Calculated properties

We ran r²SCAN+rVV10 with HSE06 band edges on a film of P4₁2₁2 TeO₂(110) on F4̄3m AlP(111)A and found that its VBO (TeO₂ − AlP) is -1.35 eV and its CBO (TeO₂ − AlP) is 0.51 eV.
When BaAg₂SiTe₄ [I222] is calculated with GGA-PBEsol, the lowest optical phonon frequency at Γ (imaginary shown as negative) is 12.99 cm-1.
We ran revM06 on tetragonal perovskite SrSnO₃ and found that its calculated Eg is 5.8 eV. Experimentally, SrSnO3 (orthorhombic perovskite, Pnma) has a band gap of 4.27 eV (indirect).
When CaCuSn2 [Cmcm] is calculated with r²SCAN, the ρλ product along the least favorable axis is 64.3 ×10⁻¹⁶ Ω m².
We ran r²SCAN+rVV10 with HSE06 band edges on P213 RuSi(110) on F-43m GaAs(110) and found that its VBO (RuSi − GaAs) is 0.59 eV and its CBO (RuSi − GaAs) is -0.02 eV.
We ran r²SCAN on YWN₃ [C2/c] (calculated at 300 K) and found that its median group velocity of heat-carrying phonons along the direction of highest thermal conductivity is 2.1 km/s and its median heat-carrier lifetime in the most thermally conductive direction is 14 ps.
When Ag₃SiSe₄ [I4̄2m] is calculated with r²SCAN+rVV10, the ⟨q_Bader⟩(Ag) is 0.36 e, the ⟨q_Bader⟩(Si) is 2.20 e and the ⟨q_Bader⟩(Se) is -0.82 e.
When NbMo₈ [I4/mmm] is calculated with r²SCAN, the cell volume per atom is 16 Å³/atom.